First-principles data

Calculations on Pt2Ag5 (C2/m, monoclinic) with DFT-r2SCAN yield a cell volume (Z = 2) of 232.7 Å³.
With r²SCAN+rVV10, we obtain for InAlSb2 (Pna21) a conventional cell volume of 507.4 Å³, a number of atoms in the cell of 16 and a volume per atom of 31.71 Å³.
Calculations on NiAuSnBi (P3m1, trigonal) with DFT-r2SCAN yield a unit cell volume (4 atoms) of 84.15 Å³.
Calculations on Pt5Ni4 (I4/mmm) with MEAM (force field) yield a volume of the unit cell (Z = 2) of 239.2 Å³.